1. Pt2TiScCa (I-4m2): rev-vdW-DF2 conventional cell volume (10 atoms) 212.5 Å³, volume per atom 21.25 Å³
2. NiRhHg4 (I4/mmm): r2SCAN meta-GGA conventional cell volume (12 atoms) 246.3 Å³